[HSE06] a-Zr33.33O66.67 (at.%), titanium at an interstitial site (Ti_i), site average (remark: this method failed its lab check; a learned potential made the glass): donor level (0/+) above E_v = 4.52 eV, donor level (0/+) below E_c = 0.69 eV
[HSE06] KTbGeS4 (space group P2_1), free holes: largest ratio of power factor to scattering time at 300 K = 11 ×10¹⁰ W/(m K² s), largest ratio of power factor to scattering time at 600 K = 19 ×10¹⁰ W/(m K² s), largest ratio of power factor to scattering time at 900 K = 26 ×10¹⁰ W/(m K² s)
[r²SCAN with HSE06 band edges] SrGaAlS4 (space group P4/nbm), Li on Sr's site (remark: further charges may be stable): unpaired electron count at charge +1 = 0.00, unpaired electron count at charge 0 = 1, unpaired electron count at charge -1 = 0.00
[r²SCAN] BaW2O6 (space group Cmcm), temperature: 300 (remark: without scattering by electrons; metallic, and in good metals electrons carry most of the heat; the lattice part leaves out scattering by electrons, so may be too high): r2SCAN Boltzmann-transport lattice thermal conductivity κ_l along the best-conducting direction at 300 K = 16.37 W/(m·K), lattice contribution to the thermal conductivity at 300 K (directional average, single isotope per element, r2SCAN + BTE) = 10.01 W/(m·K), κ_ph,a (300 K, r2SCAN BTE) = 6.32 W/(m·K), lattice contribution to the thermal conductivity along b at 300 K (Boltzmann transport, r2SCAN meta-GGA) = 7.08 W/(m·K), κ_L,c(300 K) from DFT (r2SCAN) + phonon BTE = 16.37 W/(m·K)
[r²SCAN] VP4 (vanadium tetraphosphide) (space group C2/c), under biaxial strain of +1.5% in the (100) plane, other dimensions fixed (remark: doubtful): strain energy per atom = 5.771 meV/atom
[HSE06] bcc gold: DOS within ~0.4 eV of E_F = 0.236 states/eV per atom
[r²SCAN] Sr2Mg3In2 (space group C2/m): volume per atom = 29.7 Å³ per atom
[r²SCAN] aragonite-type praseodymium borate: electric field gradient V_zz at B = 2.73 ×10²¹ V/m², quadrupole asymmetry parameter for boron = 0.04, magnitude of C_Q(B) = 2.68 MHz, position of the highest-frequency peak in the boron NQR spectrum = 1.34 MHz
[BLYP] PtPd3Ge2Si2 (space group Amm2), at the lattice parameters of PtNi3Ge2Si2: DOS within ~0.2 eV of E_F = 0.190 states/eV per atom
[HSE06] CaRh2Ga3 (space group Cmcm), Ca 2p3/2 core level: binding energy relative to the Fermi level = 345.22 eV
[r²SCAN+rVV10 with HSE06 band edges] ordered InAs0.25P0.75 (space group P-43m), vacant phosphorus site (Va_P), in the growth environment that most promotes this defect: formation energy with the Fermi level at midgap = 1.87 eV
[r²SCAN] CdO (cadmium oxide) (space group R3m): formation enthalpy = -1.17 eV atom⁻¹ [observed: CdO (fcc, Fm-3m): formation enthalpy -258.2 kJ/mol (298 K)]
[r²SCAN] Mg2Pd3Ga2 (space group C2/m): Pd 4d partial density of states at the Fermi level per eV per Pd atom = 0.14, Ga 4s partial density of states at the Fermi level per eV per Ga atom = 0.057, Ga 4p partial density of states at the Fermi level per eV per Ga atom = 0.40
[r²SCAN] Sc4SnS2 (space group Cmcm): L* = 71, CIE 1976 a* coordinate = 4, CIE b* = 1, chroma C* = 4
[r²SCAN] V4AuGa (space group Cmmm): plasma frequency ω_p = 2.22 eV, rms Fermi velocity ⟨v_F²⟩^(1/2) = 1.67 ×10⁵ m/s, ρ_0 × λ = 18.6 ×10⁻¹⁶ Ω m², minimum plasma energy ħω_p = 1.58 eV, largest principal plasma frequency = 2.86 eV, product of resistivity and electron mean free path along the most favourable axis = 11.7 ×10⁻¹⁶ Ω m²
[r²SCAN + spin-orbit coupling] CdSbS2Br (space group C2/m): Seebeck coefficient S of the undoped material at 900 K = -600 uV/K